Simulation summary

Task: estimate the r2SCAN meta-GGA result for EuPd2Sb2 [P4/nmm].
Answer: total magnetic moment 0.00 μB per formula unit

Task: estimate the r2SCAN meta-GGA result for Ni2CdGeO5 [No. 129].
Answer: total magnetic moment 0.00 μB per formula unit

Task: estimate the r2SCAN+rVV10 result for Ba2O3H3I [No. 189].
Answer: total magnetic moment 0.00 μB per formula unit

Task: estimate the r2SCAN+U result for Sr2CoZrO6 [Fm-3m].
Answer: total magnetic moment 0.00 μB per formula unit

Task: estimate the r2SCAN+U result for NaMnCrF6 [P321] (remark: the magnetic order is undecided).
Answer: total magnetic moment 6.00 μB per formula unit

Q: What does r2SCAN meta-GGA give for CuPt4B2 [No. 164]?
A: The total magnetic moment is 0.00 μB per formula unit.

Task: estimate the r2SCAN meta-GGA result for PdNi5 [No. 155] (remark: another spin order may be lower).
Answer: total magnetic moment 4.00 μB per formula unit

Q: What does r2SCAN meta-GGA give for LaPt12Cu21Zn2 [R-3]?
A: The total magnetic moment is 0.00 μB per formula unit.